First-principles data

DFT-PBEsol predicts that cubic magnesium mercury oxide Mg3HgO4 (#215) (remark: doubtful) has an εs of 8.7.

DFT-HSE06 predicts that Mn3(BO3)2 (Pnnm) has a calculated bandgap energy of 4.20 eV.

DFT-r2SCAN predicts that V_Na (q = 0) in orthorhombic sodium arsenide NaAs (#19) (Wyckoff position 4a at (0.15, 0.34, 0.79), Na-rich limit) has an unrelaxed E_form of 1.73 eV.

LAK predicts that Pb7Si2C3 (P3m1) has a calculated bandgap energy of 0.00 eV.

r2SCAN + spin-orbit coupling predicts that tetragonal Ti-Mn-Co compound TiMn2Co5 (#139) has an orbital moment of Ti for a-axis magnetisation of -0.012 μB.

rVV10 gives hexagonal BN (+1.5% shear, axes [11-20] and [1-100]) a softest optical mode frequency at q = 0 (negative if unstable) of 49.67 1/cm.

DFT-r2SCAN predicts that monoclinic copper ruthenium oxide Cu5RuO4 (#10) has a largest site-resolved magnetic moment of 0.53 μB, a μ_0M_s of 0.00 T and a magnitude of the spin polarization at the Fermi level of 28 %.

r2SCAN shifted to the HSE06 gap predicts that orthorhombic O3PTl2 (#61) has a direct absorption edge (α = 1 μm⁻¹) of 3.63 eV, a calculated absorption onset relative to the band gap of 0.18 eV, a direct absorption edge (α = 10 μm⁻¹) of 4.04 eV, an α_dir(589 nm) of 0.00 per μm and a η_max of an ideal 0.5 μm thick solar cell (direct transitions only) of 0.7 %.

HSE06 + spin-orbit coupling gives orthorhombic Ag2SSe2Sn (#36) an a-axis Seebeck coefficient αa (undoped, T = 600 K) of -586 μV/K, an a-axis Seebeck coefficient αa (undoped, T = 900 K) of -405 μV/K, an undoped thermopower at 600 K with ∇T along b of -523 μV/K, an undoped thermopower at 900 K with ∇T along b of -335 μV/K, an intrinsic c-axis thermopower at 600 K of -522 μV/K and an intrinsic c-axis thermopower at 900 K of -332 μV/K.

isotropic Eliashberg theory in r2SCAN gives tetragonal palladium copper hydride Pd4Cu3H3 (#107) (spin-orbit: if heavy) a Tc (iso. Eliashberg, r2SCAN, incl. any SOC correction) of 0.0 K.

r2SCAN and r2SCAN+rVV10 gives SnS (Cmc21) a max. EO coefficient rij of 16.2 pm/V, a maximum electro-optic figure of merit n³r of 696 pm/V and a largest n³r divided by the dielectric constant along the field of 21.3 pm/V.

DFT-HSE06 gives tetragonal strontium platinum oxide SrPt2O4 (#88) a calculated bandgap energy of 0.00 eV.

r2SCAN+rVV10 predicts that a neutral Mn vacancy (site 1 of 2) in ZnMn2SnO6 (R3) (40-atom cell, from the pure elements) has an E_form of 4.06 eV.

DFT-r2SCAN predicts that monoclinic praseodymium copper oxide Pr4CuO7 (#12) (remark: 4f levels left out) has an E above hull of 2 meV per atom, a density of 6.90 g/cm3 and a net moment of the non-4f electrons of 0.00 μB per formula unit.

rMGGAC predicts that triclinic Ag2BeGeSTe3 (#1) has a conduction-band effective mass of 0.37 m0.

DFT-r2SCAN predicts that the (11-20) surface plane of hexagonal calcium vanadium germanide CaVGe3 (#194) (d_slab = 6.1 Å) (remark: doubtful: the cells may be in different spin or electronic states, so their differences needn't come from the stated change) has a DOS within ~0.2 eV of EF of 0.752 states/eV per atom.

DFT-r2SCAN predicts that Zr4C2O (C2/m) has a spectral reflectance R(λ) at 450 nm of 39 %, a spectral reflectance R(λ) at 550 nm of 43 %, a spectral reflectance R(λ) at 633 nm of 49 % and a spectral reflectance R(λ) at 650 nm of 50 %.

DFT-PBEsol predicts that GaBP2 (R3m) has an elastic Debye temperature θD of 607.1 K.

DFT-r2SCAN gives tetragonal Ir-Au-Ga compound Ir2AuGa2 (#127) a cell volume per atom of 15.3 Å³ per atom.

MACE-MPA-0 (machine-learned potential) predicts that Ni4AgSb (C2/m) has a softest optical mode frequency at q = 0 (negative if unstable) of 51.80 1/cm.

DFT-r2SCAN predicts that monoclinic manganese palladium telluride MnPd8Te2 (#12) has a B0 of 110 GPa.

DFT-r2SCAN gives rhombohedral Y-Ni-Cu compound YNi2Cu (#166) a Ni–Cu nearest-neighbor distance of 2.38 Å and an Y–Ni nearest-neighbor distance of 2.66 Å.

r2SCAN+rVV10 with HSE06 band edges predicts that Sc_Hf in 1T-HfSe2 (at the defect's most favorable μ limit) has a midgap formation energy of -0.02 eV.

r2SCAN+rVV10 predicts that triclinic FeCN4H7S (#2) has a largest site-resolved magnetic moment of 3.17 μB, a μ_0M_s of 0.00 T and an energy of the lowest non-ferromagnetic order relative to the ferromagnetic state of -431 meV per magnetic atom.